Simulation summary

crystal	symmetry	case	functional	remark	result
TeS	P1	-	r2SCAN + spin-orbit coupling	The undoped crystal's own electrons and holes change the coefficient by 10 μV/K or more up to 10¹⁸ per cm³ at 900 K, and the second set's often at heavier doping and lower temperature too. Those values hang on the gap, and on giving electrons and holes the same relaxation time. r2SCAN usually makes a gap too narrow. HSE06 gives these bands a gap of 1.33 eV	undoped Seebeck coefficient at 600 K 303 μV K⁻¹; undoped Seebeck coefficient at 900 K 232 μV K⁻¹
BaCdIn$_3$	I$\bar{4}$m2	-	PET-MAD-S 1.6 (machine-learned potential)	-	lowest optical-branch frequency at the BZ center (negative for an imaginary mode) 31.56 cm^-1
Cs$_4$IrO$_5$	I4	-	DFT (r2SCAN)	-	Ir–O nearest-neighbor distance 1.85 Å; Cs–O nearest-neighbor distance 2.90 Å
Ga2S3	Imm2	Sn on Ga's site	r2SCAN with HSE06 band edges	-	ZPL for capture of a valence-band hole (initial charge state 0) 1.45 eV; reorganization energy for hole capture by the q = 0 defect 0.86 eV; avg. phonon energy (h⁺ capture at q = 0) 28 meV; lower bound on the Huang–Rhys factor S for hole capture in charge state 0 31.2; classical barrier ΔE$_b$ for non-radiative hole capture in the 0 charge state 0.10 eV; luminescence peak if a centre of charge 0 captures a hole radiatively 0.59 eV
La$_2$Ir$_4$AgGe$_3$	P$\bar{4}$m2	-	DFT (r2SCAN)	-	electric field gradient (EFG) V$_{zz}$ at lanthanum nuclei 5.14 ×10²¹ V/m²; La quadrupolar asymmetry parameter η$_Q$ 0.68; absolute value of eQV_zz/h at the lanthanum nucleus 25.6 MHz; highest pure quadrupole resonance frequency of lanthanum 5.22 MHz; Ag quadrupolar asymmetry parameter η$_Q$ 0.00
Y$_2$RuIr	P4/mmm	(211) slab	DFT (r2SCAN)	-	specific surface energy 1.80 J/m²
Hf3O3N2	Cm	-	DFT (r2SCAN)	signs depend on the cell's orientation	electro-optical coefficient r62 -2.11 pm/V; electro-optical coefficient r53 1.88 pm/V; electro-optical coefficient r21 -1.54 pm/V; electro-optical coefficient r11 -1.08 pm/V; electro-optical coefficient r31 1.05 pm/V; electro-optical coefficient r23 -0.77 pm/V
C18H38FeN14Ni	P-1	-	r2SCAN+rVV10	-	electric field gradient (EFG) V$_{zz}$ at nickel nuclei 2.90 ×10²¹ V/m²; Ni quadrupolar asymmetry parameter η$_Q$ 0.85; absolute value of eQV_zz/h at the nickel nucleus 11.4 MHz; highest pure quadrupole resonance frequency of nickel 6.33 MHz; electric field gradient (EFG) V$_{zz}$ at iron nuclei 0.42 ×10²¹ V/m²; Fe quadrupolar asymmetry parameter η$_Q$ 0.98
RhC$_2$O$_5$	Pca2$_1$	-	r2SCAN+rVV10	-	E$_{form}$ -1.16 eV/atom
NaPb$_2$InI$_6$	R3	-	r2SCAN+rVV10	-	distance to the convex hull 54 meV/atom; energy of cohesion 2.65 eV/atom; volumetric mass density 5.13 g/cc; formation energy with SOC -0.727 eV/atom
Ti$_2$Ir$_9$Zn	P4/mmm	neutral Ti vacancy (V$_{\mathrm{Ti}}$), titanium-rich environment	DFT (r2SCAN)	-	defect formation energy 5.65 eV
PbCuO$_2$Cl	Cmcm	-	DFT (r2SCAN)	-	electron effective mass along a 1.9 m₀; m$_e$*[001] 2.4 m₀; electron m* (∥ b) 23 m₀
CaLu$_2$O$_4$	Pnma	-	r2SCAN shifted to the HSE06 gap	-	refractive index n$_a$ at 589 nm 1.95; refractive index n$_b$ at 589 nm 1.99; RI at 589 nm (along c) 1.97
InSn4Se5	Immm	-	r2SCAN+rVV10	-	DOS(E$_F$) (with SOC) 0.18 per eV per atom
BiInS3	Pnma	Bi on In's site, in the growth that favours it most	r2SCAN+rVV10 with HSE06 band edges	further charges may be stable	defect formation energy of the +2 charge state for E$_F$ at the valence band edge -0.66 eV; defect formation energy of the +1 charge state for E$_F$ at the valence band edge -0.31 eV; defect formation energy of the 0 charge state for E$_F$ at the valence band edge 0.28 eV
BiGe4Te5	Immm	-	r2SCAN+rVV10	-	computed band-gap energy 0.00 eV
Au$_2$ZnSn	P2$_1$/m	-	DFT (r2SCAN)	-	L* value 91; CIE 1976 a* coordinate 0.00; b* 4; chroma C* 4
Sr0.969Ru0.031O	Fm-3m	random alloy	DFT (r2SCAN)	-	mean Sr–O NN distance 2.57 Å; mean Ru–O NN distance 2.39 Å
NaTlF$_2$	Cmcm	spin-unpolarized	DFT (r2SCAN)	-	atomic volume 23.3 Å³/atom
AgCuCdSiTe4	I-4	+2% biaxial strain in the (110) plane	CAM-B3LYP+SOC	-	atomic volume 31.1 Å³/atom
Al$_2$NP	Pmn2$_1$	at a pressure of 12 GPa	PET-MAD-S 1.6 (machine-learned potential)	-	atomic volume 13.4 Å³/atom
Sc$_5$HfAg$_4$	P4/mmm	-	DFT (r2SCAN)	-	hyperbolic spectral bandwidth Δ(ħω) 0.00 eV; avg. Im ε$_{inter}$ for λ from 800 to 2500 nm 31
Co21Al2B6	Fm-3m	-	DFT (r2SCAN)	-	atomic volume 9.7 Å³/atom
ThAs2	Pnma	holes	r2SCAN + spin-orbit coupling	The undoped crystal's own electrons and holes change the coefficient by 10 μV/K or more up to 10²⁰ per cm³ at 300 K, up to 10²⁰ at 600 K and up to 10²⁰ at 900 K, and the second set's often at heavier doping and lower temperature too. Those values hang on the overlap, and on giving electrons and holes the same relaxation time. r2SCAN can close a real gap. HSE06 gives these bands no gap	(PF/τ)_max (300 K) 7.9 ×10¹⁰ W/(m K² s); (PF/τ)_max (600 K) 18 ×10¹⁰ W/(m K² s); (PF/τ)_max (900 K) 25 ×10¹⁰ W/(m K² s)